tetragonal Hf3Rh [P4/mmm]; r²SCAN (remark: metallic, and in good metals electrons carry most of the heat); bulk-to-shear modulus ratio: 2.36; vl: 3.96 km/s; vt: 2.06 km/s; average acoustic velocity: 2.30 km/s; θ_Debye: 255 K; minimum lattice contribution to the thermal conductivity: 0.62 W/m·K
orthorhombic Y6MgZn5 [Immm]; r²SCAN (remark: metallic, and in good metals electrons carry most of the heat); bulk-to-shear modulus ratio: 1.74; vl: 4.53 km/s; vt: 2.58 km/s; average acoustic velocity: 2.87 km/s; θ_Debye: 299 K; minimum lattice contribution to the thermal conductivity: 0.66 W/m·K
cubic Li4Be3(PO4)3I [P-43n]; r²SCAN; bulk-to-shear modulus ratio: 1.60; vl: 6.90 km/s; vt: 4.03 km/s; average acoustic velocity: 4.47 km/s; θ_Debye: 585 K; minimum lattice contribution to the thermal conductivity: 1.6 W/m·K
hexagonal Hf9Mo4B [P63/mmc]; r²SCAN (remark: metallic, and in good metals electrons carry most of the heat); bulk-to-shear modulus ratio: 2.21; vl: 4.41 km/s; vt: 2.35 km/s; average acoustic velocity: 2.62 km/s; θ_Debye: 292 K; minimum lattice contribution to the thermal conductivity: 0.71 W/m·K
Y3Mg3RhIr2 [P-62m]; r²SCAN (remark: metallic, and in good metals electrons carry most of the heat); bulk-to-shear modulus ratio: 2.48; vl: 4.44 km/s; vt: 2.27 km/s; average acoustic velocity: 2.55 km/s; θ_Debye: 277 K; minimum lattice contribution to the thermal conductivity: 0.67 W/m·K
triclinic Ba2MoN3 [P-1]; r²SCAN; bulk-to-shear modulus ratio: 2.44; vl: 4.55 km/s; vt: 2.34 km/s; average acoustic velocity: 2.62 km/s; θ_Debye: 290 K; minimum lattice contribution to the thermal conductivity: 0.71 W/m·K
Sr4Al6O12(SO4) [I-43m]; r²SCAN; bulk-to-shear modulus ratio: 2.67; vl: 6.33 km/s; vt: 3.16 km/s; average acoustic velocity: 3.55 km/s; θ_Debye: 428 K; minimum lattice contribution to the thermal conductivity: 1.2 W/m·K
BaIr2Cu [R3m]; r²SCAN (remark: metallic, and in good metals electrons carry most of the heat); bulk-to-shear modulus ratio: 2.59; vl: 3.71 km/s; vt: 1.88 km/s; average acoustic velocity: 2.10 km/s; θ_Debye: 220 K; minimum lattice contribution to the thermal conductivity: 0.51 W/m·K